PET-OMat-S (machine-learned potential) run on ordered CsNa₀.₅Li₀.₅Te₀.₅Se₀.₅ [I2₁2₁2₁] finished: E_f = -1.1 eV/atom